Simulation summary

V-In compound V<sub>2</sub>In (I4/mmm, tetragonal), under uniaxial strain of -1.5% in the [001] direction
functional: DFT (r2SCAN)
mean density of states in a window of roughly ±0.2 eV centred on E<sub>F</sub>: 0.646 states/eV per atom
avg. Fermi velocity v<sub>F</sub>: 3.734 10⁵ m/s
polarization-averaged intraband plasma energy: 4.166 eV
bare in-plane plasma frequency ω<sub>p</sub>,ab: 4.872 eV
Drude ħω_p (c-axis component): 2.145 eV
directionally averaged resistivity–mean free path product: 12.08 10⁻¹⁶ Ω m²

TaSi<sub>2</sub>P<sub>4</sub> (R3m, rhombohedral)
functional: r2SCAN+rVV10
volume: 19 A^3/atom

Cu<sub>2</sub>Al<sub>2</sub>Se<sub>2</sub>TeS (P1, triclinic)
functional: r2SCAN0
calculated smallest direct gap: 3.091 eV

cubic Na<sub>3</sub>SbS<sub>4</sub>
functional: DFT (r2SCAN)
powder SHG coefficient: 12.5 pm/V
maximum SHG coefficient d for parallel pump and harmonic polarizations: 17.1 pm/V
optical index n: 2.089
Miller's ratio: 0.329 pm/V

uranium chromium phosphide (U<sub>2</sub>Cr<sub>30</sub>P<sub>19</sub>) (P-6, hexagonal)
functional: DFT (r2SCAN)
calculated energy gap: 0.0 eV

Li<sub>2</sub>Fe<sub>2</sub>SiO<sub>6</sub> (C222, orthorhombic)
functional: r2SCAN+U
calculated energy gap: 3.4 eV

Mn3GaO6 (Ia-3)
functional: r2SCAN+U
bulk elastic modulus: 190 GPa

InAlAs2 (P3m1)
functional: r2SCAN+D3(BJ)-ATM
calculated smallest direct gap: 0.922 eV